Simulation summary

* Ca6Cu2AuBi3 [Immm]: PET-MAD-S 1.6 (machine-learned potential) (remark: without LO-TO splitting) top zone-centre optical mode 185 cm⁻¹
* titanium(II) selenide [P-6m2]: r²SCAN (remark: without LO-TO splitting) top zone-centre optical mode 286 cm⁻¹
* vesignieite BaCu3V2O8(OH)2 [C2/m]: r²SCAN (remark: has imaginary modes; without LO-TO splitting) top zone-centre optical mode 2733 cm⁻¹
* AgCuIn2S4 (silver copper indium sulfide) [I-42m]: PBEsol (remark: without LO-TO splitting) top zone-centre optical mode 322 cm⁻¹
* intermetallic Nb2Pd [Fmmm]: HSE12s (remark: doubtful: differences from other cells or methods may come from unequal k-meshes, smearings or other settings; without LO-TO splitting) top zone-centre optical mode 234 cm⁻¹
* ordered In0.2Al0.8As0.2Sb0.8 [R3m], uniaxial strain ∥ [11-20]: -0.75%: CHGNet 0.3.0 (machine-learned potential) (remark: without LO-TO splitting) top zone-centre optical mode 259 cm⁻¹
* SnNi3Ge2 [P6/mmm]: PBEsol (remark: without LO-TO splitting) top zone-centre optical mode 292 cm⁻¹
* C2H14CuF8N2O4V2 [P-1]: r2SCAN+U+rVV10 (remark: without LO-TO splitting) top zone-centre optical mode 3445 cm⁻¹